At the r²SCAN + spin-orbit coupling level, n-type conduction in AlCl3 [C2/m] shows a maximum PF/τ at 300 K of 9.7 ×10¹⁰ W/(m K² s), a maximum PF/τ at 600 K of 24 ×10¹⁰ W/(m K² s) and a maximum PF/τ at 900 K of 32 ×10¹⁰ W/(m K² s).

At the r²SCAN level, MgMnNi4 [F-43m] shows an electric field gradient V_zz at Mg of 0.00 ×10²¹ V/m², an electric field gradient V_zz at Mn of 0.00 ×10²¹ V/m², an electric field gradient V_zz at Ni of -1.22 ×10²¹ V/m², an asymmetry parameter of the electric field gradient at Ni of 0.00, a Ni quadrupolar coupling constant C_Q (absolute value) of 4.79 MHz and a highest NQR transition frequency for Ni of 2.40 MHz.

According to r²SCAN, TaV4Mo5 [P4/mmm] has a volume-normalized absorption cross section of a small nanosphere in water (400–700 nm) of 10 μm²/μm³ and a volume-normalized absorption cross section of a small nanosphere in water (700–1350 nm) of 4.1 μm²/μm³.

At the HSE06 level, NaNbS2 [P6_3/mmc] shows a theoretical smallest valence-to-conduction band separation at the same k-point of 1.77 eV and a theoretical band gap in the presence of spin-orbit coupling of 1.12 eV.

At the r²SCAN level, AgPtO3 [Fd-3m] shows a theoretical band gap E_g of 0.00 eV.

According to r²SCAN+rVV10, BaYCuSe3 [Cmcm] (T = 300 K) has a median velocity of phonons carrying heat along the best-conducting direction of 1.7 km s⁻¹ and a median relaxation time τ of the heat carriers in the direction of maximum thermal conductivity of 9.8 ps.

According to HSE06, a configurationally random alloy of Ta2V0.5Co0.5O6 [P4_2/mnm] has a theoretical band gap E_g of 1.63 eV.

At the r²SCAN level, LiCe2CuO2Se2 [P-4m2] shows an in-plane electron effective mass m*_ab of 1.5 m_e and a m_e* along c of 29 m_e.